Computed values

Formula; Space group; Method; Calculated difference between the direct and fundamental G0W0 band gaps without excitonic effects [eV]
K2HfF6; Fm-3m; G0W0 from r²SCAN; 0.00
K2TeO4; P21/c, no. 14; G0W0 from r²SCAN; 0.01